At the r²SCAN level, SnInBa2(10-1) surface (space group P2_1/m) (2 Ba termination above InSn) shows a scalar surface stress ½ Tr f (positive if tensile) of 0.6 N/m. At the r²SCAN level, the (10-10) surface of TiP (space group P63/mmc) (ending in P (out of Ti2P) over 2 Ti (out of Ti2P) and 2 P) shows a scalar surface stress ½ Tr f (positive if tensile) of 0.9 N/m. According to r²SCAN, the (001) surface of SmRhZn (space group Pnma) (ending in Zn over Rh) has a scalar surface stress ½ Tr f (positive if tensile) of 1.0 N/m. At the r²SCAN level, Ir4Mn(101) surface (space group I4/m) (a half layer of Mn termination above Ir) shows a scalar surface stress ½ Tr f (positive if tensile) of 1.7 N/m. According to r²SCAN+rVV10, BeCd3Te4(100) surface (space group P-43m) (a half layer of Cd termination above 2 Te) has a scalar surface stress ½ Tr f (positive if tensile) of 0.1 N/m. At the r²SCAN level, CoSn-type PbRh(0001) surface (a half layer of Pb termination above Rh3Pb) shows a scalar surface stress ½ Tr f (positive if tensile) of 1.9 N/m. According to r²SCAN, CrCe2N3(101) surface (space group Immm) (Ce termination above N) has a scalar surface stress ½ Tr f (positive if tensile) of -0.4 N/m. At the r²SCAN level, AuGd(110) surface (space group Cmcm) (Au termination above Gd) shows a scalar surface stress ½ Tr f (positive if tensile) of 0.9 N/m. At the r²SCAN level, PtRh2Zr(001) surface (space group P4/mmm) (a half layer of Rh termination above ZrPt) shows a scalar surface stress ½ Tr f (positive if tensile) of 1.0 N/m. According to r²SCAN, Rh2Y5O12(100) surface (space group C2/m) (2 Y termination above 2 O) has a scalar surface stress ½ Tr f (positive if tensile) of -0.3 N/m. According to r²SCAN, Zr2HfC3(131) surface (space group C2/m) (Zr2HfC3 termination above Zr2HfC3) has a scalar surface stress ½ Tr f (positive if tensile) of 3.0 N/m. According to r²SCAN+rVV10, BiAgP2S6(10-1) surface (space group P-1) (S termination above S, S, S and AgBi) has a scalar surface stress ½ Tr f (positive if tensile) of 0.3 N/m.